Computed values

Crystal	Symmetry	Theory	Birefringence at 589 nm, if that lies below the direct gap	Refractive index at 589 nm, if that lies below the direct gap
Nb3Ti6LiO20	No. 35	r2SCAN with independent particles and HSE06's gap, at 589 nm	0.218	2.48